Computed values

Calculations on the (10-10) surface of Rb6HgSe4 (space group P63mc) (ending in Rb over 2 Rb) with r2SCAN+rVV10 yield a specific surface energy of 0.28 J m⁻².
With r2SCAN, we obtain for the (010) surface plane of ZnSiAsP (space group No. 9) (SiP-terminated, with ZnAs beneath) a specific surface energy of 0.86 J m⁻².
Calculations on the (100) surface plane of B11 TiAu (thickness t = 6.6 Å) with r2SCAN yield a specific surface energy of 2.01 J m⁻².
With r2SCAN+rVV10, we obtain for the (010) surface plane of Rh₄NiZn (space group No. 12) (thickness t = 7.9 Å) a specific surface energy of 2.95 J m⁻².
With r2SCAN+rVV10, we obtain for the (011̄8) surface plane of 9R Li (space group No. 166) a specific surface energy of 0.54 J m⁻².
With r2SCAN, we obtain for the (203) surface of TiNb4Mo3 (space group P4/mmm) a specific surface energy of 2.69 J m⁻².
Calculations on the (100) surface plane of C₆H₈KN₅O₂ (space group No. 15) (H-terminated, with H and H beneath) with r2SCAN+rVV10 yield a specific surface energy of 0.21 J m⁻².
With r2SCAN, we obtain for the (011̄5) surface plane of MnRh₄Ge₂ (space group No. 166) a specific surface energy of 1.74 J m⁻².
Calculations on the (101̄0) surface plane of Mg₃Y₂Au₄ (space group No. 164) (thickness t = 4.1 Å) with r2SCAN yield a specific surface energy of 1.13 J m⁻².
With r2SCAN, we obtain for the (103) surface plane of Rb₄CaP (space group No. 129) (remark: perhaps lowered by a distortion) a specific surface energy of 0.17 J m⁻².
Calculations on the (100) surface plane of CsIn₃O₅ (space group No. 62) with r2SCAN yield a specific surface energy of 0.75 J m⁻².
With r2SCAN, we obtain for the (001) surface plane of Fe₃₂AsSe₈S₂₃ (space group No. 8) a specific surface energy of 0.05 J m⁻².